According to DFT-HSE06, double perovskite Ba₂TmNbO₆ has a double refraction at 193 nm calculated from HSE06 hybrid-functional bands of 0.018 and a HSE06 refractive index at 193 nm of 2.31.